DFT results

Calculations on FeCo3Al2 (P4/mmm) with DFT-r2SCAN yield a volume of 11 A^3/atom.

With r2SCAN+rVV10, we obtain for Sr2SnSb4 (P-4m2) a volume of 32 A^3/atom.

With HSE06+D3(BJ), we obtain for C6H8N3S5Re (P-1) a volume of 14 A^3/atom.

With DFT-HSE06, we obtain for TiMo3Si2C6 (P3m1) (+0.75% uniaxial strain along [0001]) a volume of 12 A^3/atom.